DFT results

r2SCAN meta-GGA predicts that MnPd<sub>7</sub>Sb<sub>2</sub>As<sub>2</sub> [I4/mmm, #139] has a mean Bader charge (Mn) of 0.96 e, a mean Bader charge (Pd) of -0.30 e, a mean Bader charge (Sb) of 0.41 e and a mean Bader charge (As) of 0.17 e.
r2SCAN+U gives In3UBr7 [No. 1] a mean Bader charge (In) of 0.75 e, a mean Bader charge (U) of 2.26 e and a mean Bader charge (Br) of -0.64 e.
r2SCAN meta-GGA gives CuVF<sub>6</sub> [I4/mmm, #139] a mean Bader charge (Cu) of 1.52 e, a mean Bader charge (V) of 2.44 e and a mean Bader charge (F) of -0.66 e.
r2SCAN+rVV10 predicts that K<sub>3</sub>PrBi<sub>2</sub>Se<sub>6</sub> [C2/m, #12] has a mean Bader charge (K) of 0.80 e, a mean Bader charge (Pr) of 1.89 e, a mean Bader charge (Bi) of 1.20 e and a mean Bader charge (Se) of -1.11 e.
r2SCAN+rVV10 gives ZrSe<sub>2</sub>S [P2<sub>1</sub>/m, #11] a mean Bader charge (Zr) of 2.05 e, a mean Bader charge (Se) of -0.45 e and a mean Bader charge (S) of -1.15 e.
r2SCAN+rVV10 gives C11H10N2O3 [P21/m] a mean Bader charge (C) of 0.49 e, a mean Bader charge (H) of 0.10 e, a mean Bader charge (O) of -1.24 e and a mean Bader charge (N) of -1.35 e.
r2SCAN meta-GGA predicts that Bi<sub>4</sub>FeS<sub>7</sub> [C2/m, #12] has a mean Bader charge (Bi) of 1.37 e, a mean Bader charge (Fe) of 1.13 e and a mean Bader charge (S) of -0.95 e.
r2SCAN+U+rVV10 predicts that Cs<sub>3</sub>Fe<sub>2</sub>Cl<sub>9</sub> [P-3m1, #164] has a mean Bader charge (Cs) of 0.87 e, a mean Bader charge (Fe) of 1.66 e and a mean Bader charge (Cl) of -0.66 e.
r2SCAN meta-GGA predicts that CeZnAsN [R-3m, #166] has a mean Bader charge (Ce) of 1.96 e, a mean Bader charge (Zn) of 0.56 e, a mean Bader charge (As) of -1.05 e and a mean Bader charge (N) of -1.48 e.
r2SCAN meta-GGA gives ZnIn<sub>5</sub> [P-6m2, #187] a mean Bader charge (Zn) of -0.07 e and a mean Bader charge (In) of 0.01 e.
r2SCAN meta-GGA gives Gd<sub>9</sub>Bi<sub>5</sub>O<sub>5</sub> [P4/n, #85] a mean Bader charge (Gd) of 1.75 e, a mean Bader charge (Bi) of -1.72 e and a mean Bader charge (O) of -1.42 e.
r2SCAN meta-GGA gives Sc2Fe3Ru [P63/mmc] a mean Bader charge (Sc) of 1.48 e, a mean Bader charge (Fe) of -0.48 e and a mean Bader charge (Ru) of -1.52 e.
r2SCAN meta-GGA gives Zr2N [P42/mnm] a mean Bader charge (Zr) of 1.00 e and a mean Bader charge (N) of -2.00 e.
r2SCAN meta-GGA gives Mg<sub>3</sub>Pd<sub>2</sub>In [P4/mmm, #123] a mean Bader charge (Mg) of 1.55 e, a mean Bader charge (Pd) of -1.82 e and a mean Bader charge (In) of -1.02 e.
r2SCAN+rVV10 gives C<sub>9</sub>H<sub>10</sub>N<sub>2</sub>S<sub>2</sub> [P-1, #2] a mean Bader charge (C) of 0.04 e, a mean Bader charge (H) of 0.10 e, a mean Bader charge (N) of -0.83 e and a mean Bader charge (S) of 0.11 e.
r2SCAN meta-GGA predicts that SrPtGa3 [Cmcm] has a mean Bader charge (Sr) of 1.39 e, a mean Bader charge (Pt) of -1.36 e and a mean Bader charge (Ga) of -0.01 e.
r2SCAN meta-GGA predicts that Ba<sub>3</sub>Ga<sub>2</sub>Al<sub>4</sub> [C2/m, #12] has a mean Bader charge (Ba) of 1.14 e, a mean Bader charge (Ga) of -1.64 e and a mean Bader charge (Al) of -0.03 e.
r2SCAN meta-GGA predicts that SrMgF<sub>4</sub> (strontium magnesium tetrafluoride) [P2<sub>1</sub>, #4] has a mean Bader charge (Sr) of 1.74 e, a mean Bader charge (Mg) of 1.79 e and a mean Bader charge (F) of -0.88 e.
r2SCAN+rVV10 gives Cs3LaBr6 [C2/c] a mean Bader charge (Cs) of 0.85 e, a mean Bader charge (La) of 2.00 e and a mean Bader charge (Br) of -0.76 e.
r2SCAN+rVV10 predicts that Y<sub>7</sub>CoI<sub>12</sub> [R-3, #148] has a mean Bader charge (Y) of 1.69 e, a mean Bader charge (Co) of -3.14 e and a mean Bader charge (I) of -0.72 e.
r2SCAN meta-GGA gives NbRuRhIr [Pmmm] a mean Bader charge (Nb) of 1.51 e, a mean Bader charge (Ru) of -0.23 e, a mean Bader charge (Rh) of -0.46 e and a mean Bader charge (Ir) of -0.83 e.
r2SCAN+U gives MgCoP<sub>2</sub>O<sub>7</sub> (magnesium cobalt diphosphate) [P2<sub>1</sub>/c, #14] a mean Bader charge (Mg) of 1.78 e, a mean Bader charge (Co) of 1.51 e, a mean Bader charge (P) of 3.90 e and a mean Bader charge (O) of -1.58 e.
r2SCAN meta-GGA predicts that La<sub>2</sub>GeSi [Amm2, #38] has a mean Bader charge (La) of 1.25 e, a mean Bader charge (Ge) of -1.25 e and a mean Bader charge (Si) of -1.25 e.
r2SCAN meta-GGA predicts that MgPd12Au3 [P4/mmm] has a mean Bader charge (Mg) of 1.62 e, a mean Bader charge (Pd) of -0.10 e and a mean Bader charge (Au) of -0.16 e.